Calculated properties

With HSE06, we obtain for PdCuPO (P4/nmm) a softest optical mode frequency at q = 0 (negative if unstable) of 26.21 cm⁻¹.
Calculations on PdAuAgIn2 (P3m1) with r2SCAN yield a softest optical mode frequency at q = 0 (negative if unstable) of 54.84 cm⁻¹.
With PET-OMAD-S (machine-learned potential), we obtain for MgCoGe (P4/nmm) (+1.5% (001) biaxial strain) a softest optical mode frequency at q = 0 (negative if unstable) of 138.0 cm⁻¹.
With r2SCAN, we obtain for YSc3In2N6 (P3m1) a softest optical mode frequency at q = 0 (negative if unstable) of 78.09 cm⁻¹.
With PET-OMAD-S+D3(BJ) (machine-learned potential), we obtain for LiTiRhSn (F-43m) a softest optical mode frequency at q = 0 (negative if unstable) of 198.0 cm⁻¹.
With EAM (force field), we obtain for Mg2TaCu (I4/mmm) a softest optical mode frequency at q = 0 (negative if unstable) of 52.65 cm⁻¹.
With PBEsol, we obtain for Zr2WMo3N6 (P312) a softest optical mode frequency at q = 0 (negative if unstable) of 132.2 cm⁻¹.
Calculations on CaLaRu2Sn2 (P4mm) (+3% (001) biaxial strain) with PBEsol yield a softest optical mode frequency at q = 0 (negative if unstable) of 71.91 cm⁻¹.
Calculations on Cd2Ge2P3Sb (C2) with r2SCAN yield a softest optical mode frequency at q = 0 (negative if unstable) of 54.08 cm⁻¹.
With r2SCAN, we obtain for HgGa4Bi4Te (R3m) a softest optical mode frequency at q = 0 (negative if unstable) of 19.32 cm⁻¹.
Calculations on K3Ta2BiO9 (P-3m1) (biaxially strained by +2.25% in the (0001) plane, cell otherwise fixed) with MACE-MPA-0 (machine-learned potential) yield a softest optical mode frequency at q = 0 (negative if unstable) of 73.45 cm⁻¹.
With r2SCAN+D3(BJ), we obtain for CdI2-type nickel dioxide (strained +4.5% in shear between [11-20] and [0001]) a softest optical mode frequency at q = 0 (negative if unstable) of 531.2 cm⁻¹.
Calculations on ZrTiPt2Si2 (P-4m2) (-1.5% (001) biaxial strain) with PBEsol yield a softest optical mode frequency at q = 0 (negative if unstable) of 105.5 cm⁻¹.
With Stillinger-Weber (force field), we obtain for ZnCd4S2Se3 (R3m) (+2% biaxial strain in the (0001) plane) a softest optical mode frequency at q = 0 (negative if unstable) of 43.53 cm⁻¹.
With r2SCAN, we obtain for WRh3 (I4/mmm) (at 5 GPa) a softest optical mode frequency at q = 0 (negative if unstable) of 123.9 cm⁻¹.
With HISS, we obtain for Ni2PbO4 (Fd-3m) a softest optical mode frequency at q = 0 (negative if unstable) of 112.6 cm⁻¹.
With EAM (force field), we obtain for B2 PdAl (Pm-3m) (+2.4% biaxial strain in the (001) plane, other dimensions held) a softest optical mode frequency at q = 0 (negative if unstable) of 193.5 cm⁻¹.
Calculations on Ge4S5Se3 (Pm) (on the lattice of Pt4S5Se3) with rVV10 yield a softest optical mode frequency at q = 0 (negative if unstable) of 45.98 cm⁻¹.
With PBEsol, we obtain for YTiPtPd (F-43m) a softest optical mode frequency at q = 0 (negative if unstable) of 51.48 cm⁻¹.
Calculations on Ag2In (Cmcm) (biaxially strained by +1.5% in the (001) plane, cell otherwise fixed) with r2SCAN (remark: doubtful: the k-mesh, or the interpolation on it, may be too coarse) yield a softest optical mode frequency at q = 0 (negative if unstable) of 58.98 cm⁻¹.
With SevenNet-0 (machine-learned potential), we obtain for InPb (P4/mmm) a softest optical mode frequency at q = 0 (negative if unstable) of 41.20 cm⁻¹.
With r2SCAN+D3(BJ), we obtain for AsTeCl (P63mc) a softest optical mode frequency at q = 0 (negative if unstable) of 24.97 cm⁻¹.
Calculations on HfS2 (hafnium disulphide) (R-3m) with rVV10 yield a softest optical mode frequency at q = 0 (negative if unstable) of 133.2 cm⁻¹, an average lattice thermal conductivity at 300 K of 9.249 W/m·K, an in-plane (⊥ c) lattice thermal conductivity at 300 K of 12.65 W/m·K and an isotopically pure lattice thermal conductivity κ_pure at 300 K, averaged over x, y and z of 9.292 W/m·K.
With HSE06, we obtain for V5Ru (Cmmm) (+0.75% (100) biaxial strain) a softest optical mode frequency at q = 0 (negative if unstable) of 198.3 cm⁻¹.